DFT results

ScCu9Sn2 [R-3m] was studied in r²SCAN, where its energy above hull equals 91 meV/atom, its cohesive energy equals 3.86 eV/atom, its states at Fermi level equals 0.50 per eV per atom, its unenhanced Sommerfeld coefficient equals 14.0 mJ/(mol K²), its density equals 8.31 g/cm³ and its formation energy with spin-orbit coupling equals -0.060 eV/atom.